Compound & Symmetry & Method & Result \\
\hline
Fr2Pt3S4 & Fmmm & r²SCAN+rVV10 & hole mass (along b) 1.4 m_e; hole mass (along c) 1.9 m_e; hole mass (along a) 2.5 m_e \\
BiAlTe3 & P21/m & r²SCAN+rVV10 & hole mass (along b) 0.25 m_e; hole mass (at 3° from a) 3.2 m_e; hole mass (at 3° from the normal to the ab plane) 8.7 m_e \\
strontium manganese fluoride (SrMnF5) & C2/c, monoclinic & r²SCAN+U & hole mass (at 12° from c) 5.1 m_e; hole mass (at 12° from the normal to the bc plane) 11 m_e; hole mass (along b) 46 m_e \\
lanthanum bismuth sulfide (La3BiS6) & R-3, rhombohedral & r²SCAN+rVV10 & hole mass (in the ab plane) 1.9 m_e; hole mass (along c) 1.0 m_e \\
Hf2ON2 & Cc & DFT-r2SCAN & hole mass (at 22° from the normal to the ab plane) 1.2 m_e; hole mass (along [10−1]) 2.1 m_e; hole mass (along b) 2.1 m_e \\
C13H17FO3S & P21, monoclinic & r²SCAN+rVV10 & hole mass (along a) 6.0 m_e; hole mass (along b) 9.3 m_e \\
C7H8AgN3O4 & P-1, triclinic & r²SCAN+rVV10 & hole mass (at 8° from a) 6.1 m_e; hole mass (at 19° from [01−1]) 19 m_e; hole mass (at 16° from [111]) 34 m_e \\
Ag2HgGeTe4 & I-4 & r²SCAN+rVV10 & hole mass (in the ab plane) 0.53 m_e; hole mass (along c) 0.48 m_e \\
K2SrVB5O12 & P21, monoclinic & DFT-r2SCAN & hole mass (along b) 22 m_e; hole mass (along [101]) 22 m_e \\
LaPuH2Cl4 & P-6m2, hexagonal & r²SCAN+rVV10 & hole mass (in the ab plane) 18 m_e \\
rubidium neodymium terbium telluride (Rb3Nd2TbTe6) & C2/m, monoclinic & r²SCAN+rVV10 & hole mass (along b) 0.39 m_e; hole mass (along a) 0.39 m_e; hole mass (normal to the ab plane) 2.4 m_e \\
SrMnGe2S6 & C2/c, monoclinic & r²SCAN+rVV10 & hole mass (at 14° from a) 1.3 m_e; hole mass (at 14° from the normal to the ab plane) 5.2 m_e; hole mass (along b) 22 m_e \\
KNO3 phase IV & Pnma & DFT-r2SCAN & hole mass (along b) 10 m_e; hole mass (along a) 13 m_e \\
α1-chromium(II) pyrophosphate & C2/c, monoclinic & r²SCAN+U & hole mass (along c) 21 m_e \\
Sr3O2I2 & C2/m, monoclinic & r²SCAN+rVV10 & hole mass (along b) 3.2 m_e; hole mass (at 5° from a) 9.7 m_e \\
KTaOI4 & C2 & r²SCAN+rVV10 & hole mass (along b) 0.34 m_e; hole mass (at 25° from [101]) 3.2 m_e; hole mass (at 8° from [10−1]) 6.9 m_e \\